First-principles data

Task: estimate the r²SCAN result for Th2FeS5 (C2/c, no. 15) (for T = 600 K).
Answer: lattice thermal conductivity within one 100 nm grain (a) 0.98 W/(m K), lattice thermal conductivity within one 100 nm grain (b) 0.79 W/(m K) and lattice thermal conductivity within one 100 nm grain (c) 1.0 W/(m K)

Task: estimate the r2SCAN+rVV10 result for MoCr3Se8 (Pm, no. 6) (for T = 300 K) (remark: metallic, and in good metals electrons carry most of the heat; the lattice part leaves out scattering by electrons, so may be too high).
Answer: lattice thermal conductivity within one 100 nm grain (a) 14 W/(m K), lattice thermal conductivity within one 100 nm grain (b) 18 W/(m K) and lattice thermal conductivity within one 100 nm grain (c) 0.85 W/(m K)

Q: What does r²SCAN give for SrCaN2 (C2/m) (at 300 K)?
A: The lattice thermal conductivity within one 100 nm grain (a) is 2.5 W/(m K), the lattice thermal conductivity within one 100 nm grain (b) is 5.4 W/(m K) and the lattice thermal conductivity within one 100 nm grain (c) is 3.2 W/(m K).

Q: What does r2SCAN+rVV10 give for CaSrBa2Te4 (P2/m, no. 10) (for T = 600 K)?
A: The lattice thermal conductivity within one 100 nm grain (a) is 1.6 W/(m K), the lattice thermal conductivity within one 100 nm grain (b) is 1.7 W/(m K) and the lattice thermal conductivity within one 100 nm grain (c) is 1.7 W/(m K).